Simulation summary

1. FrRbNaSb (P$\bar{3}$m1): r2SCAN+rVV10 Rb 4p orbital occupancy per atom 6.0, normalized first moment of the occupied Rb 4p projected density of states about the VBM -12.01 eV, Sb 5s orbital occupancy per atom 1.8, normalized first moment of the occupied Sb 5s projected density of states about the VBM -7.19 eV, Sb 5p orbital occupancy per atom 4.7, normalized first moment of the occupied Sb 5p projected density of states about the VBM -0.40 eV
2. LaRu$_2$(100) deposited on SrO(100): r2SCAN+rVV10 shortest nearest-neighbor distance across the interface 2.11 Å, interface dipole (ID) 2.16 eV
3. RbMnRu$_2$O$_8$ (P$\bar{1}$): r²SCAN E above hull 147 meV per atom, E$_{coh}$ per atom 4.54 eV/atom, crystal density 4.12 g/cm3
4. In$_2$Nb$_3$HS$_6$ (P$\bar{3}$c1): r2SCAN+rVV10 K$_0$ 36 GPa
5. TiRuPtCu (Pmmm): MACE-MPA-0 (machine-learned potential) lowest Γ-point phonon frequency excluding acoustic modes (imaginary reported as negative) 127.4 cm-1
6. ScAl$_7$ (Fm$\bar{3}$m): r²SCAN (remark: metallic, and in good metals electrons carry most of the heat) Pugh's ductility index (B/G) 2.09, longitudinal acoustic velocity 7.10 km s⁻¹, transverse elastic wave velocity v$_t$ 3.84 km s⁻¹, v$_m$ 4.28 km s⁻¹, T$_{Debye}$ 499 K, minimum lattice thermal conductivity κ$_{min}$ 1.3 W/(m·K)
7. Sr$_3$Ag$_2$Sn$_4$ (C2/m): r²SCAN cell volume per atom 30 Å3/atom
8. A15 Cr$_3$Pt, +0.75% equibiaxial strain in (111): PET-OMat-S (machine-learned potential) elastic strain energy 0.340 meV per atom, mean in-plane stress (negative in compression) 0.524 GPa
9. Hg$_2$ZnTe$_3$ (Cc): HSE06 computed direct band gap 0.59 eV
10. Hg$_3$(SeO$_4$)(TeO$_3$)$_2$ (P2$_1$): r2SCAN+rVV10 ΔH$_f$ -0.8 eV/atom
11. amorphous Ta$_2$O$_5$, copper at an interstitial site (Cu$_{\mathrm{i}}$): HSE06 (remark: this method failed its lab check; a learned potential made the glass) SD of the (+3/+2) level above E$_V$ over sites 0.19 eV, SD of the (+2/+1) level above E$_V$ over sites 0.30 eV
12. Ba$_2$InOsO$_6$ (Fm$\bar{3}$m), T/K = 300: r²SCAN 50% quantile of the κ$_L$-weighted phonon frequency distribution 82 cm-1, 90% quantile of the κ$_L$-weighted phonon frequency distribution 187 cm-1
13. CsKHgO$_2$ (I4mm): r²SCAN magnitude of C$_Q$(K) 2.13 MHz, highest zero-field quadrupole resonance frequency of the K nuclei 1.07 MHz
14. LaYPdAg (Amm2): r²SCAN modulus of rigidity (G) 20.0 GPa, Young modulus 54.6 GPa, Poisson coefficient 0.37, crystal density 7.25 g/cm3, hydrostatic bulk modulus 67.1 GPa, universal anisotropic index 0.27
15. LiGaSi$_2$O$_6$ (C2/c), nitrogen at the oxygen position (NO), Wyckoff site 8f, x = 0.11, y = 0.42, z = 0.14, optimal growth conditions for forming this defect: r2SCAN with HSE06 band edges (remark: The perfect crystal gains by a distortion that a defect or a carrier set off in another calculation, so it is probably unstable at 0 K, and these numbers are for the undistorted form) defect formation energy ΔH$_D$,q (q = +1, E$_F$ = E$_V$) 1.49 eV, defect formation energy ΔH$_D$,q (q = 0, E$_F$ = E$_V$) 2.55 eV, defect formation energy ΔH$_D$,q (q = -1, E$_F$ = E$_V$) 5.25 eV
16. SrSn$_2$SbAs (C2/m): PBEsol shear modulus (VRH average) 28.07 GPa, isotropic Young's modulus in the Voigt–Reuss–Hill (VRH) scheme 69.18 GPa, largest normal-mode wavenumber at the simulation cell's Brillouin-zone center 170.2 cm-1, ΔE$_{mix}$ vs. R$\bar{3}$m SrSn$_2$Sb$_2$ and R$\bar{3}$m SrSn$_2$As$_2$ 16.11 meV per atom, Hill-averaged Poisson ratio 0.233, isotropic aggregate V$_P$ 3.694 km s⁻¹
17. YFe$_2$Br$_8$ (Cm): r2SCAN+U+rVV10 ΔH$_f$ -1.2 eV/atom
18. amorphous Si$_{17.5}$La$_{10.5}$Hf$_7$O$_{64.9}$: r2SCAN+rVV10 (remark: a learned potential made the glass; this method failed its lab check; its conductivities tend to be low) κ$_{AF}$(100 K) 0.333 W/(m·K), κ$_{AF}$(150 K) 0.438 W/(m·K), κ$_{AF}$(200 K) 0.513 W/(m·K), κ$_{AF}$(250 K) 0.566 W/(m·K), κ$_{AF}$(400 K) 0.660 W/(m·K), κ$_{AF}$(500 K) 0.692 W/(m·K)
19. Ca$_3$PbS$_4$ (C2/m), start: r²SCAN: G0W0 from r2SCAN G0W0-corrected r2SCAN minimum direct band gap 3.77 eV, smallest vertical gap minus band gap by single-shot GW on r2SCAN orbitals 0.06 eV
20. V$_2$SiO$_5$ (Fddd), T/K = 300: r2SCAN+U median group velocity of heat-carrying phonons along the direction of lowest thermal conductivity 2.8 km s⁻¹, median relaxation time of heat-carrying phonons along the lowest-κ direction 8.4 ps
21. film of cubic CdSe(100) on Sb$_2$Se$_3$(100): r2SCAN+rVV10 with HSE06 band edges E$_v$(CdSe) - E$_v$(Sb$_2$Se$_3$) 0.258 eV, E$_c$(CdSe) - E$_c$(Sb$_2$Se$_3$) 0.307 eV
22. KSrNb$_2$O$_6$ (P4/mmm): r2SCAN+rVV10 ΔH$_f$ -3.0 eV/atom
23. C$_4$H$_6$N$_{11}$NaO$_2$ (C2/c), n-type carriers: r2SCAN+SOC maximum PF/τ at 300 K 12 ×10¹⁰ W/(m K² s), maximum PF/τ at 600 K 15 ×10¹⁰ W/(m K² s), maximum PF/τ at 900 K 14 ×10¹⁰ W/(m K² s)
24. MgTi$_2$Au$_3$ (P4/mmm): mBEEF cell volume per atom 17 Å3/atom